Calculated properties

With DFT-r2SCAN, we obtain for TaNb₆Ge (space group R-3m) an unscreened Drude plasma frequency ħω_p of 3.97 eV, a smallest eigenvalue of the unscreened plasma frequency tensor of 3.84 eV, a ħω of the lowest plasmon of 20.81 eV, a −ε1/ε2 at 633 nm of 0.36, a total solar absorptance of an opaque surface of 35 % and a visible light transmission (VLT) through a 10 nm film of 22 %.
With DFT-r2SCAN, we obtain for FeRh₉Ir₂ (space group P4/mmm) a mean atomic volume of 14 A^3/atom.
With r²SCAN+U, we obtain for CuCoMnO₄ (space group P4₁22) an average net Bader charge per Cu atom of 0.89 e, an average net Bader charge per Co atom of 1.48 e, an average net Bader charge per Mn atom of 1.95 e and an average net Bader charge per O atom of -1.08 e.
With r²SCAN with spin–orbit coupling, we obtain for Sr₂HfS₄ (space group P2₁/m) a spin-orbit-induced spin splitting in the valence band of 0.00 meV, a valence-band linear Rashba/Dresselhaus spin-splitting coefficient of 0.00 eV Å, a conduction-band spin splitting of 0.00 meV and a k-linear conduction-band spin-splitting coefficient of 0.00 eV Å.
Calculations on AgHg₂Br₆ (space group C2/c) with r²SCAN+rVV10 yield a ΔHf of -0.4 eV/atom.
With DFT-r2SCAN, we obtain for albite (NaAlSi₃O₈) a ΔHf of -3.0 eV/atom. Measurements on it find a formation enthalpy of -3.1173 eV/atom (high albite, 298.15 K).
With DFT-r2SCAN, we obtain for Sr₂Pt₄AgGe₃ (space group P-4m2) a width of the photon-energy range with hyperbolic dispersion of 0.00 eV and an interband ε2 averaged over 800–2500 nm of 30.
With r²SCAN+rVV10, we obtain for the SiO₂(001) [I-42d]/LiBr(100) interface a minimum interfacial distance of 1.77 angstrom.